Laboratory data

In the laboratory, Nb0.5Ta0.5 shows a Sommerfeld coefficient of 6.53 mJ/(mol K²).